Computed values

At the MS2 level, LiRuF6 (P312) (+2.4% biaxial strain in the (0001) plane, other dimensions held) shows a maximum spin magnetic moment on a single atom of 2.125 μ_B.
At the r²SCAN+rVV10 level, MgPaI6 (C2/m) shows a size of the spin moment per protactinium atom with spin-orbit interaction included of 0.95 μ_B and a net μ_spin (SOC) of 0.94 μB per formula unit.